{"compound": "YAlO3 (100)/Ca2Si (011)", "method": "r2SCAN+rVV10 with HSE06 band edges", "hole barrier from YAlO3 into Ca2Si [eV]": -5.23, "electron barrier from Ca2Si into YAlO3 [eV]": 1.45}
{"compound": "monoclinic Al2O3 (100)/GaAs (110), coincidence cell 2", "method": "r2SCAN+rVV10 with HSE06 band edges", "hole barrier from Al2O3 into GaAs [eV]": -2.32, "electron barrier from GaAs into Al2O3 [eV]": 3.01, "experimental value": "the interface of GaAs with Al2O3: valence band offset 3.67 eV (GaAs's edge is the higher, film, HR-XPS core-level), conduction band offset 2.09 eV (Al2O3's edge is the higher, (100) face, ALD film on S-passivated n-GaAs, XPS and energy loss)"}
{"compound": "Ba2SnO4 (001)/SiC (110) [F-43m]", "method": "r2SCAN+rVV10 with HSE06 band edges", "hole barrier from Ba2SnO4 into SiC [eV]": -2.25, "electron barrier from SiC into Ba2SnO4 [eV]": -0.0499}
{"compound": "C2/c PrNbO4(110) on Fd-3m Ge(111), fit 2", "method": "r2SCAN+rVV10 with HSE06 band edges", "remark": "4f levels left out", "hole barrier from PrNbO4 into Ge [eV]": -3.35, "electron barrier from Ge into PrNbO4 [eV]": 1.21}
{"compound": "Pmc21 AlGaN2(100) [wurtzite (11-20)] on C2/c Ta2O5(100)", "method": "r2SCAN+rVV10 with HSE06 band edges", "hole barrier from AlGaN2 into Ta2O5 [eV]": 1.06, "electron barrier from Ta2O5 into AlGaN2 [eV]": 0.77}
{"compound": "AlGaAs2 (100) [zincblende (110)]/InP (110)", "method": "r2SCAN+rVV10 with dielectric-dependent hybrid r2SCAN band edges", "remark": "not checked against measurements", "hole barrier from AlGaAs2 into InP [eV]": 0.11, "electron barrier from InP into AlGaAs2 [eV]": 0.43}
{"compound": "MgAs4 (100)/P (010)", "method": "r2SCAN+rVV10 with HSE06 band edges", "hole barrier from MgAs4 into P [eV]": -0.321, "electron barrier from P into MgAs4 [eV]": 0.689}
{"compound": "NbFeSb (110)/cubic ZrO2 (110)", "method": "r2SCAN+rVV10 with HSE06 band edges", "hole barrier from NbFeSb into ZrO2 [eV]": 3.18, "electron barrier from ZrO2 into NbFeSb [eV]": -0.557}
{"compound": "R-3c Ga2O3(01-12) on Pnma LaGaO3(110)", "method": "r2SCAN+rVV10 with HSE06 band edges", "hole barrier from Ga2O3 into LaGaO3 [eV]": -0.210, "electron barrier from LaGaO3 into Ga2O3 [eV]": -1.08}
{"compound": "Na2O (111)/Na3P (10-10)", "method": "r2SCAN+rVV10 with HSE06 band edges", "hole barrier from Na2O into Na3P [eV]": -0.895, "electron barrier from Na3P into Na2O [eV]": 1.54}
{"compound": "Cm AlGa3N4(010) [wurtzite (11-20)] on R3m BaTiO3(11-20)", "method": "r2SCAN+rVV10 with HSE06 band edges", "hole barrier from AlGa3N4 into BaTiO3 [eV]": 1.40, "electron barrier from BaTiO3 into AlGa3N4 [eV]": 1.46}
{"compound": "SnO2 (100)/AlInP2 (112) [zincblende (110)]", "method": "r2SCAN+rVV10 with HSE06 band edges", "hole barrier from SnO2 into AlInP2 [eV]": -2.84, "electron barrier from AlInP2 into SnO2 [eV]": -2.18}
{"compound": "F-43m GaSb(110) on Pn-3m Cu2O(110)", "method": "r2SCAN+rVV10 with HSE06 band edges", "hole barrier from GaSb into Cu2O [eV]": 1.02, "electron barrier from Cu2O into GaSb [eV]": -0.32}
{"compound": "Ga4GeO8 (201)/BeS (110)", "method": "r2SCAN+rVV10 with HSE06 band edges", "hole barrier from Ga4GeO8 into BeS [eV]": -1.95, "electron barrier from BeS into Ga4GeO8 [eV]": -1.78}
{"compound": "AlGa3N4 (010) [wurtzite (11-20)]/InPO4 (011)", "method": "r2SCAN+rVV10 with HSE06 band edges", "hole barrier from AlGa3N4 into InPO4 [eV]": 1.60, "electron barrier from InPO4 into AlGa3N4 [eV]": 0.804}
{"compound": "F-43m GaSb(110) on I4/mmm Bi2O2Se(103)", "method": "r2SCAN+rVV10 with HSE06 band edges", "hole barrier from GaSb into Bi2O2Se [eV]": 1.53, "electron barrier from Bi2O2Se into GaSb [eV]": 1.19}